Computed values

compound	symmetry	case	observed	method	remark	result
Cd5S3Se2	Immm	+1.5% shear strain between [001] and [100]	-	hybrid DFT (HSE06)	-	calculated minimum direct band gap 0.903 eV; strain energy per atom 0.581 meV/atom; shear stress τ 0.571 GPa
Pb3SiO5	I4/mcm	-	-	DFT (LDA)	doubtful: it includes the strain energy of another functional's geometry	ΔEf -1.9 eV/atom
YScZr2N4	Imma	-	-	DFT (r2SCAN)	-	interband ε2 at 0.5 eV 11; interband ε2 at 0.75 eV 4.5; interband ε2 at 1 eV 3.1; interband ε2 at 1.25 eV 1.8; interband ε2 at 1.5 eV 1.1; interband ε2 at 2 eV 0.50
Y2NiAl2	Immm	-	-	DFT (r2SCAN)	-	bulk resistivity times mean free path along the axis where the product is largest 29.2 ×10⁻¹⁶ Ω m²
CaMnSn	P4/nmm	temperature: 300 K	-	DFT (r2SCAN)	-	phonon thermal conductivity along the a axis 5.0 W/(m K); κph ∥ b 5.0 W/(m K); c-axis lattice thermal conductivity 3.4 W/(m K)
Sr2Pd2Pt	Immm	-	-	DFT (r2SCAN)	-	average Bader volume of Sr 18.9 Å3; average Bader volume of Pd 24.2 Å3; average Bader volume of Pt 29.4 Å3
Hf3CN2	Immm	-	-	PET-OMat-S (machine-learned potential)	-	lowest optical-branch frequency at the BZ center (negative for an imaginary mode) 128.3 cm-1
RbMoH2Cl8	P-1	-	-	r2SCAN+U+rVV10	-	μ_0M_s 0.038 T
Na2SrCoO4	I-4	-	-	r2SCAN+U	-	energy separation to the next valence band of the same spin 0.00 eV
Hf3Au	Pm-3n	-	-	DFT (r2SCAN)	-	intensity reflection coefficient at 450 nm 61 %; intensity reflection coefficient at 550 nm 70 %; intensity reflection coefficient at 633 nm 68 %; intensity reflection coefficient at 650 nm 66 %
C6H16BrN	P21	-	-	r2SCAN+rVV10	-	elastic tensor component C11 20.0 GPa; elastic tensor component C12 6.7 GPa; elastic tensor component C13 7.2 GPa; elastic tensor component C22 20.0 GPa; elastic tensor component C23 6.0 GPa; elastic tensor component C33 20.8 GPa
A15 Nb3Au	-	-	-	DFT (r2SCAN)	In frozen waves, with the same functional and other k-points, the mode nearest to the one at 233 cm⁻¹ lies at 221, so that frequency is doubtful; In frozen waves, with the same functional and other k-points, the mode nearest to the one at 240 cm⁻¹ lies at 221, so that frequency is doubtful	elastic bulk modulus 191 GPa
P6422 TaSi2(10-10) on Pnnm RuSb2(010)	-	-	-	r2SCAN+rVV10 with HSE06 band edges	this method failed a lab check: a barrier's change between two metals on one substrate	n-type Schottky barrier -0.0874 eV; p-type Schottky barrier 0.609 eV
KPSe2S	Immm	-	-	r2SCAN+rVV10	-	energy above the convex hull 22 meV/atom; cohesive energy 3.25 eV/atom; density ρ 3.12 g/cc
Cu2Ni2VW3O16	P1	-	-	DFT (r2SCAN)	-	ΔEf -1.8 eV/atom
KBi3O3SIF	P21/m	-	-	hybrid DFT (HSE06)	-	calculated smallest direct gap 2.15 eV
Cs3TlSe3	C2/m	-	-	r2SCAN+rVV10 shifted to the HSE06 gap	-	calculated absorption threshold measured from the band-gap energy 0.10 eV; E_onset (direct absorption, α = 10/μm) 2.82 eV; direct contribution to the absorption coefficient at 589 nm 0.00 per μm; ideal solar conversion efficiency of a 0.5 micron thick PV cell without phonon-assisted absorption 11.6 %
KGaS2	C2/c	-	-	AK13	-	mean clamped-ion dielectric constant 3.131; mean long-wavelength refractive index 1.770
Ba2Pd4AuGe3	P-4m2	-	-	DFT (r2SCAN)	-	compression modulus 87 GPa
SrY4Zn5	P4/mmm	-	-	DFT (r2SCAN)	-	free-carrier plasma energy without interband screening 3.54 eV; smallest principal value of unscreened ħω_p 2.12 eV; lowest volume plasmon energy Ep 12.30 eV; solar absorptivity of the opaque material 45 %; visible transmittance T_vis at a film thickness of 10 nm 28 %; width of the energy range where the principal components of Re ε differ in sign 0.00 eV
Mg2AgGaAl	P21/m	-	-	DFT (r2SCAN)	-	3p orbital population per Al atom (occupied states) 2.5; occupied Al 3p band center relative to the Fermi level -3.81 eV
pyrite-type GeN2	Pa-3	at 300 K	-	DFT (r2SCAN)	-	cubic anharmonic force as a percentage of the harmonic force at classical thermal displacements 9; 100 × τ_4ph⁻¹/τ_total⁻¹ for heat-carrying modes 2; coherence contribution to lattice thermal conductivity in percent 0.00
LaPd2Si3	I4/mmm	-	-	DFT (r2SCAN)	-	average Bader volume of La 20.5 Å3; average Bader volume of Pd 19.8 Å3; average Bader volume of Si 16.8 Å3
La3PtGa10	Pmmm	-	-	DFT (r2SCAN)	-	calculated E_gap with SO coupling 0.00 eV
CdAl2O4	Imma	+4.5% (001) biaxial strain	-	hybrid DFT (HSE06)	-	maximum first-shell bond length around aluminum 2.136 angstrom; strain perpendicular to the (001) plane -3.930 %
Sr3Al4O9	P-1	temperature: 600 K	-	DFT (r2SCAN)	-	cutoff frequency for 50% of the phonon heat transport in 100 nm grains 54 cm-1; cutoff frequency for 90% of the phonon heat transport in 100 nm grains 331 cm-1
stannite Cu2CdGeSe4	I-42m	-	density = 5.45 g/cm³ (α, stannite type)	DFT (r2SCAN)	-	energy above the convex hull 3 meV/atom; cohesive energy 3.27 eV/atom; density ρ 5.65 g/cc
Na3ThPu2Se6	C2/m	-	-	r2SCAN+rVV10	-	modulus of the Pu atomic spin moment with SO coupling 4.90 Bohr magnetons; total spin moment M_spin with spin–orbit coupling (SOC) 10.69 μB per formula unit
Ba3Pd2Sb4	C2/m	-	-	r2SCAN+rVV10	-	interband ε2 at 0.5 eV 8.2; interband ε2 at 0.75 eV 7.3; interband ε2 at 1 eV 9.5; interband ε2 at 1.25 eV 12; interband ε2 at 1.5 eV 17; interband ε2 at 2 eV 14
C	Fd-3m	In_C, under the most favorable growth conditions for the defect	-	r2SCAN with HSE06 band edges	-	E_form (EF at midgap) 14.48 eV
Cs2RhBr5	P4/mmm	-	-	DFT-PBEsol	-	cell volume per atom 36 Å³ per atom
CdGaPSe	R3m	-	-	vdW-DF2	without LO-TO splitting	highest-frequency Γ mode without LO–TO splitting 285 cm-1